DFT results

Ag2 Hg1 S1 Se3 Si1 (space group Cm) by r²SCAN + spin-orbit coupling (remark: The undoped crystal's own electrons and holes change the coefficient by 10 μV/K or more up to 10¹⁸ per cm³ at 600 K and up to 10¹⁹ at 900 K, and the second set's often at heavier doping and lower temperature too. Those values, of which some even have their sign reversed, hang on the gap, and on giving electrons and holes the same relaxation time. r2SCAN usually makes a gap too narrow. HSE06 gives these bands a gap of 1.21 eV) => thermopower S (undoped, best-conducting direction, 600 K) -347 μV/K, thermopower S (undoped, best-conducting direction, 900 K) -258 μV/K, S (undoped, second-best conducting axis, 600 K) -326 μV/K, S (undoped, second-best conducting axis, 900 K) -246 μV/K, thermopower S at 600 K (undoped, direction of third-highest electrical conductivity) -429 μV/K, thermopower S at 900 K (undoped, direction of third-highest electrical conductivity) -284 μV/K